{"compound": "CsLi3Pb4Cl12", "space_group": "Im-3", "method": "r²SCAN+rVV10", "main component V_zz of the EFG tensor at Cs [×10²¹ V/m²]": 0.00, "main component V_zz of the EFG tensor at Li [×10²¹ V/m²]": 0.21, "Li quadrupolar asymmetry parameter η_Q": 0.10, "unsigned quadrupole coupling constant (QCC) of Li [MHz]": 0.203, "highest nuclear quadrupole resonance frequency of lithium [MHz]": 0.102, "main component V_zz of the EFG tensor at Pb [×10²¹ V/m²]": 2.29}
{"compound": "TbNiSn", "space_group": "Pnma", "method": "r²SCAN", "main component V_zz of the EFG tensor at Ni [×10²¹ V/m²]": -2.16, "Ni quadrupolar asymmetry parameter η_Q": 0.96, "unsigned quadrupole coupling constant (QCC) of Ni [MHz]": 8.44, "highest nuclear quadrupole resonance frequency of nickel [MHz]": 4.83, "main component V_zz of the EFG tensor at Sn [×10²¹ V/m²]": 9.70, "Sn quadrupolar asymmetry parameter η_Q": 0.09}
{"compound": "CrCm2N4", "space_group": "Pnma", "method": "r²SCAN", "main component V_zz of the EFG tensor at Cr [×10²¹ V/m²]": -2.98, "Cr quadrupolar asymmetry parameter η_Q": 0.54, "unsigned quadrupole coupling constant (QCC) of Cr [MHz]": 10.8, "highest nuclear quadrupole resonance frequency of chromium [MHz]": 5.65}
{"compound": "Cr5Ga", "space_group": "Cmmm", "method": "r²SCAN", "main component V_zz of the EFG tensor at Ga [×10²¹ V/m²]": 2.27, "Ga quadrupolar asymmetry parameter η_Q": 0.55, "unsigned quadrupole coupling constant (QCC) of Ga [MHz]": 9.40, "highest nuclear quadrupole resonance frequency of gallium [MHz]": 4.93}
{"compound": "tetragonal VRhPt₂", "space_group": "P4/mmm, no. 123", "method": "r²SCAN", "main component V_zz of the EFG tensor at V [×10²¹ V/m²]": -1.67, "V quadrupolar asymmetry parameter η_Q": 0.00, "unsigned quadrupole coupling constant (QCC) of V [MHz]": 2.11, "highest nuclear quadrupole resonance frequency of vanadium [MHz]": 0.451, "main component V_zz of the EFG tensor at Rh [×10²¹ V/m²]": -2.71, "Rh quadrupolar asymmetry parameter η_Q": 0.00}
{"compound": "monoclinic Cs₂K₄Be₂O₅", "space_group": "C2/m, no. 12", "method": "r²SCAN", "main component V_zz of the EFG tensor at Cs [×10²¹ V/m²]": 14.7, "Cs quadrupolar asymmetry parameter η_Q": 0.84, "unsigned quadrupole coupling constant (QCC) of Cs [MHz]": 1.22, "highest nuclear quadrupole resonance frequency of cesium [MHz]": 0.242, "main component V_zz of the EFG tensor at Be [×10²¹ V/m²]": 1.21, "Be quadrupolar asymmetry parameter η_Q": 0.23}
{"compound": "monoclinic Zr₂Fe₇", "space_group": "C2/m, no. 12", "method": "r²SCAN", "main component V_zz of the EFG tensor at Zr [×10²¹ V/m²]": 5.11, "Zr quadrupolar asymmetry parameter η_Q": 0.12, "unsigned quadrupole coupling constant (QCC) of Zr [MHz]": 21.7, "highest nuclear quadrupole resonance frequency of zirconium [MHz]": 6.50}
{"compound": "rhombohedral ordered LaSe₀.₅S₀.₅", "space_group": "R-3m, no. 166", "method": "r²SCAN+rVV10", "main component V_zz of the EFG tensor at La [×10²¹ V/m²]": 0.16, "La quadrupolar asymmetry parameter η_Q": 0.00, "unsigned quadrupole coupling constant (QCC) of La [MHz]": 0.781, "highest nuclear quadrupole resonance frequency of lanthanum [MHz]": 0.167, "main component V_zz of the EFG tensor at Se [×10²¹ V/m²]": 0.05, "Se quadrupolar asymmetry parameter η_Q": 0.00}
{"compound": "monoclinic YCo₂B₂", "space_group": "C2/c, no. 15", "method": "r²SCAN", "main component V_zz of the EFG tensor at Y [×10²¹ V/m²]": 7.04, "Y quadrupolar asymmetry parameter η_Q": 0.03, "main component V_zz of the EFG tensor at Co [×10²¹ V/m²]": -3.33, "Co quadrupolar asymmetry parameter η_Q": 0.91, "unsigned quadrupole coupling constant (QCC) of Co [MHz]": 33.8, "highest nuclear quadrupole resonance frequency of cobalt [MHz]": 6.60}
{"compound": "trigonal PbAlIrO₆", "space_group": "P-31c, no. 163", "method": "r²SCAN", "main component V_zz of the EFG tensor at O [×10²¹ V/m²]": 8.47, "O quadrupolar asymmetry parameter η_Q": 0.74, "unsigned quadrupole coupling constant (QCC) of O [MHz]": 5.24, "highest nuclear quadrupole resonance frequency of oxygen [MHz]": 1.45}
{"compound": "Ruddlesden–Popper Cs₂SnI₂Cl₂", "method": "r²SCAN+rVV10", "main component V_zz of the EFG tensor at Cs [×10²¹ V/m²]": 0.57, "Cs quadrupolar asymmetry parameter η_Q": 0.00, "unsigned quadrupole coupling constant (QCC) of Cs [MHz]": 0.047, "highest nuclear quadrupole resonance frequency of cesium [MHz]": 0.010, "main component V_zz of the EFG tensor at Sn [×10²¹ V/m²]": -5.96, "Sn quadrupolar asymmetry parameter η_Q": 0.00}
{"compound": "orthorhombic Rb₂AgBi", "space_group": "Cmcm, no. 63", "method": "r²SCAN+rVV10", "main component V_zz of the EFG tensor at Rb [×10²¹ V/m²]": -2.08, "Rb quadrupolar asymmetry parameter η_Q": 0.45, "unsigned quadrupole coupling constant (QCC) of Rb [MHz]": 6.73, "highest nuclear quadrupole resonance frequency of rubidium [MHz]": 3.47, "main component V_zz of the EFG tensor at Ag [×10²¹ V/m²]": -18.1, "Ag quadrupolar asymmetry parameter η_Q": 0.07}
{"compound": "monoclinic MgSiSe₃", "space_group": "P2₁/c, no. 14", "method": "r²SCAN+rVV10", "main component V_zz of the EFG tensor at Mg [×10²¹ V/m²]": 1.65, "Mg quadrupolar asymmetry parameter η_Q": 0.89, "unsigned quadrupole coupling constant (QCC) of Mg [MHz]": 7.92, "highest nuclear quadrupole resonance frequency of magnesium [MHz]": 2.13, "main component V_zz of the EFG tensor at Si [×10²¹ V/m²]": -2.90, "Si quadrupolar asymmetry parameter η_Q": 0.94}
{"compound": "LiIn2PaSe4", "space_group": "P2/m", "method": "r²SCAN+rVV10", "main component V_zz of the EFG tensor at Li [×10²¹ V/m²]": -0.009, "Li quadrupolar asymmetry parameter η_Q": 0.59, "unsigned quadrupole coupling constant (QCC) of Li [MHz]": 0.0087, "highest nuclear quadrupole resonance frequency of lithium [MHz]": 0.0046}
{"compound": "TiSiS", "space_group": "P4/nmm", "method": "r²SCAN", "main component V_zz of the EFG tensor at Ti [×10²¹ V/m²]": -1.89, "Ti quadrupolar asymmetry parameter η_Q": 0.00, "unsigned quadrupole coupling constant (QCC) of Ti [MHz]": 11.3, "highest nuclear quadrupole resonance frequency of titanium [MHz]": 2.41, "main component V_zz of the EFG tensor at Si [×10²¹ V/m²]": -3.11, "Si quadrupolar asymmetry parameter η_Q": 0.00}
{"compound": "monoclinic Cs₂Y₂PaSe₆", "space_group": "C2/m, no. 12", "method": "r²SCAN+rVV10", "main component V_zz of the EFG tensor at Cs [×10²¹ V/m²]": -11.3, "Cs quadrupolar asymmetry parameter η_Q": 0.04, "unsigned quadrupole coupling constant (QCC) of Cs [MHz]": 0.938, "highest nuclear quadrupole resonance frequency of cesium [MHz]": 0.201, "main component V_zz of the EFG tensor at Y [×10²¹ V/m²]": 1.47, "Y quadrupolar asymmetry parameter η_Q": 0.14}
{"compound": "monoclinic Bi₄V₂O₁₁", "space_group": "P2₁/c, no. 14", "method": "r²SCAN", "main component V_zz of the EFG tensor at V [×10²¹ V/m²]": 6.03, "V quadrupolar asymmetry parameter η_Q": 0.63, "unsigned quadrupole coupling constant (QCC) of V [MHz]": 7.58, "highest nuclear quadrupole resonance frequency of vanadium [MHz]": 1.56}
{"compound": "InSbSe3", "space_group": "Cmc21", "method": "r²SCAN+rVV10", "main component V_zz of the EFG tensor at In [×10²¹ V/m²]": 6.27, "In quadrupolar asymmetry parameter η_Q": 0.25, "unsigned quadrupole coupling constant (QCC) of In [MHz]": 117, "highest nuclear quadrupole resonance frequency of indium [MHz]": 19.4, "main component V_zz of the EFG tensor at Sb [×10²¹ V/m²]": -4.99, "Sb quadrupolar asymmetry parameter η_Q": 0.32}
{"compound": "rhombohedral NaSr₃NbO₆", "space_group": "R-3c, no. 167", "method": "r²SCAN", "main component V_zz of the EFG tensor at O [×10²¹ V/m²]": -0.74, "O quadrupolar asymmetry parameter η_Q": 0.81, "unsigned quadrupole coupling constant (QCC) of O [MHz]": 0.458, "highest nuclear quadrupole resonance frequency of oxygen [MHz]": 0.125}
{"compound": "tetragonal NbCo₂Pd", "space_group": "P4/mmm, no. 123", "method": "r²SCAN", "main component V_zz of the EFG tensor at Nb [×10²¹ V/m²]": 0.11, "Nb quadrupolar asymmetry parameter η_Q": 0.00, "unsigned quadrupole coupling constant (QCC) of Nb [MHz]": 0.840, "highest nuclear quadrupole resonance frequency of niobium [MHz]": 0.140, "main component V_zz of the EFG tensor at Co [×10²¹ V/m²]": -0.62, "Co quadrupolar asymmetry parameter η_Q": 0.44}
{"compound": "tetragonal LaY₄Rh₅", "space_group": "P4/mmm, no. 123", "method": "r²SCAN", "main component V_zz of the EFG tensor at La [×10²¹ V/m²]": -10.0, "La quadrupolar asymmetry parameter η_Q": 0.00, "unsigned quadrupole coupling constant (QCC) of La [MHz]": 49.8, "highest nuclear quadrupole resonance frequency of lanthanum [MHz]": 10.7}
{"compound": "monoclinic Sr₂LaInSe₄", "space_group": "P2/m, no. 10", "method": "r²SCAN+rVV10", "main component V_zz of the EFG tensor at La [×10²¹ V/m²]": -6.61, "La quadrupolar asymmetry parameter η_Q": 0.26, "unsigned quadrupole coupling constant (QCC) of La [MHz]": 32.9, "highest nuclear quadrupole resonance frequency of lanthanum [MHz]": 7.00, "main component V_zz of the EFG tensor at In [×10²¹ V/m²]": -0.69, "In quadrupolar asymmetry parameter η_Q": 0.84}
{"compound": "trigonal CaLaPt₂Si₂", "space_group": "P-3m1, no. 164", "method": "r²SCAN", "main component V_zz of the EFG tensor at Ca [×10²¹ V/m²]": -1.47, "Ca quadrupolar asymmetry parameter η_Q": 0.00, "unsigned quadrupole coupling constant (QCC) of Ca [MHz]": 1.45, "highest nuclear quadrupole resonance frequency of calcium [MHz]": 0.311, "main component V_zz of the EFG tensor at La [×10²¹ V/m²]": -9.90, "La quadrupolar asymmetry parameter η_Q": 0.00}
{"compound": "monoclinic LiSr₂OsN₄", "space_group": "P2₁/m, no. 11", "method": "r²SCAN", "main component V_zz of the EFG tensor at Li [×10²¹ V/m²]": 0.059, "unsigned quadrupole coupling constant (QCC) of Li [MHz]": 0.057, "highest nuclear quadrupole resonance frequency of lithium [MHz]": 0.029}
{"compound": "orthorhombic CaHoCuSe₃", "space_group": "Cmcm, no. 63", "method": "r²SCAN", "main component V_zz of the EFG tensor at Ca [×10²¹ V/m²]": -1.42, "Ca quadrupolar asymmetry parameter η_Q": 0.63, "unsigned quadrupole coupling constant (QCC) of Ca [MHz]": 1.40, "highest nuclear quadrupole resonance frequency of calcium [MHz]": 0.288, "main component V_zz of the EFG tensor at Cu [×10²¹ V/m²]": 1.17, "Cu quadrupolar asymmetry parameter η_Q": 0.33}
{"compound": "orthorhombic RbLiTiO₃", "space_group": "Cmcm, no. 63", "method": "r²SCAN", "main component V_zz of the EFG tensor at Rb [×10²¹ V/m²]": 8.75, "Rb quadrupolar asymmetry parameter η_Q": 0.07, "unsigned quadrupole coupling constant (QCC) of Rb [MHz]": 28.2, "highest nuclear quadrupole resonance frequency of rubidium [MHz]": 14.1, "main component V_zz of the EFG tensor at Li [×10²¹ V/m²]": 0.053, "Li quadrupolar asymmetry parameter η_Q": 0.85}
{"compound": "tetragonal ordered Rb₀.₅K₀.₅TlI₄", "space_group": "I-4, no. 82", "method": "r²SCAN+rVV10", "main component V_zz of the EFG tensor at Rb [×10²¹ V/m²]": 0.45, "Rb quadrupolar asymmetry parameter η_Q": 0.00, "unsigned quadrupole coupling constant (QCC) of Rb [MHz]": 1.45, "highest nuclear quadrupole resonance frequency of rubidium [MHz]": 0.727, "main component V_zz of the EFG tensor at K [×10²¹ V/m²]": 0.28, "K quadrupolar asymmetry parameter η_Q": 0.00}
{"compound": "tetragonal FePt₅As", "space_group": "P4/mmm, no. 123", "method": "r²SCAN", "main component V_zz of the EFG tensor at Fe [×10²¹ V/m²]": -1.15, "Fe quadrupolar asymmetry parameter η_Q": 0.97, "main component V_zz of the EFG tensor at As [×10²¹ V/m²]": 1.43, "As quadrupolar asymmetry parameter η_Q": 0.05, "unsigned quadrupole coupling constant (QCC) of As [MHz]": 10.7, "highest nuclear quadrupole resonance frequency of arsenic [MHz]": 5.37}
{"compound": "Rb2PtI4Br2", "space_group": "I4/mmm", "method": "r²SCAN+rVV10", "main component V_zz of the EFG tensor at Rb [×10²¹ V/m²]": -0.38, "Rb quadrupolar asymmetry parameter η_Q": 0.00, "unsigned quadrupole coupling constant (QCC) of Rb [MHz]": 1.24, "highest nuclear quadrupole resonance frequency of rubidium [MHz]": 0.618, "main component V_zz of the EFG tensor at I [×10²¹ V/m²]": 80.7, "I quadrupolar asymmetry parameter η_Q": 0.00}
{"compound": "monoclinic Zn₃SnF₈", "space_group": "Cm, no. 8", "method": "r²SCAN", "main component V_zz of the EFG tensor at Sn [×10²¹ V/m²]": -24.9, "Sn quadrupolar asymmetry parameter η_Q": 0.07}
{"compound": "tetragonal ordered Ba₀.₅Ca₀.₅F₂", "space_group": "P4/mmm, no. 123", "method": "r²SCAN", "main component V_zz of the EFG tensor at Ba [×10²¹ V/m²]": -12.6, "Ba quadrupolar asymmetry parameter η_Q": 0.00, "unsigned quadrupole coupling constant (QCC) of Ba [MHz]": 72.0, "highest nuclear quadrupole resonance frequency of barium [MHz]": 36.0, "main component V_zz of the EFG tensor at Ca [×10²¹ V/m²]": 1.25, "Ca quadrupolar asymmetry parameter η_Q": 0.00}
{"compound": "orthorhombic EuMgSi", "space_group": "Pnma, no. 62", "method": "r²SCAN", "main component V_zz of the EFG tensor at Eu [×10²¹ V/m²]": 7.21, "Eu quadrupolar asymmetry parameter η_Q": 0.28, "unsigned quadrupole coupling constant (QCC) of Eu [MHz]": 157, "highest nuclear quadrupole resonance frequency of europium [MHz]": 46.5, "main component V_zz of the EFG tensor at Mg [×10²¹ V/m²]": 0.61, "Mg quadrupolar asymmetry parameter η_Q": 0.37}